First-principles data

Formula; Space group; Method; Enthalpy of formation [eV atom⁻¹]
LaY(BO3)2; Pmn21; r²SCAN; -3.3
ZnIn4Sb4S; R3m; rev-vdW-DF2; -0.1
Cu2VO5; C2/m; r2SCAN+U; -1.3
HfTaB4; Immm; PBEsol; -0.9